DFT results

With DFT (PBEsol), we obtain for tetragonal SiSn7 (P-4m2) a volume of the conventional unit cell of 261.3 Å³, a number of formula units Z of 1 and a volume per atom of 32.66 Å³.
Calculations on rhombohedral Co3PtSi4 (R3) with DFT (PBE) yield a volume of the conventional unit cell (hexagonal axes) of 283.1 Å³ and a number of formula units Z of 3.
Calculations on hexagonal RhSrZn (P-6m2) with mBEEF yield a volume of the conventional unit cell of 70.46 Å³ and a number of formula units Z of 1.
With r2SCAN+rVV10, we obtain for orthorhombic Cs2PtSe2 (Immm) a volume of the conventional unit cell (10 atoms) of 315.1 Å³.
With r2SCAN meta-GGA, we obtain for tetragonal NbO6Pb2Zr (P4/mmm) a volume of the conventional unit cell of 139.0 Å³, a number of formula units Z of 1 and a volume per atom of 13.90 Å³.
With DFT (PBEsol), we obtain for tetragonal Ir4Zn5 (I4/mmm) a volume of the conventional unit cell of 244.7 Å³ and a number of atoms in the cell of 18.
Calculations on tetragonal Ga2Pd7Sn (I4/mmm) with r2SCAN meta-GGA yield a volume of the conventional unit cell (Z = 2) of 323.4 Å³.
Calculations on orthorhombic Br3CaIn (Cmcm) with DFT (PBEsol) yield a volume of the conventional unit cell of 622.5 Å³, a number of atoms in the cell of 20 and a volume per atom of 31.13 Å³.
Calculations on trigonal Al3InN4 (P3m1) with DFT (PBEsol) yield a volume of the conventional unit cell of 93.16 Å³ and a number of atoms in the cell of 8.
With WC, we obtain for orthorhombic BaO3Ti (Amm2) a volume of the conventional unit cell (10 atoms) of 127.3 Å³.
Calculations on La2TiPt3Si4 (P-4m2) with r2SCAN meta-GGA yield a volume of the conventional unit cell of 186.3 Å³ and a number of atoms in the cell of 10.
Calculations on LiZnAl (Imma) with r2SCAN meta-GGA yield a volume of the conventional unit cell of 197.8 Å³ and a number of formula units Z of 4.